## C9H9N3O6 (P-1)
r2SCAN+rVV10 results
density of states effective mass for electrons: 6.2 m_e
Nc at room temperature: 3.9e+20 cm^-3
gap to the next-higher conduction band: 0.29 eV
hole effective mass mh*: 10 m_e
density of states effective mass of holes: 9.9 m_e
effective DOS Nv (T = 300 K): 7.8e+20 cm^-3

## Ba5(BO3)3Cl (C222_1)
r2SCAN results
density of states effective mass for electrons: 0.68 m_e
Nc at room temperature: 1.4e+19 cm^-3
gap to the next-higher conduction band: 0.63 eV
hole effective mass mh*: 3.7 m_e
density of states effective mass of holes: 3.7 m_e
effective DOS Nv (T = 300 K): 1.8e+20 cm^-3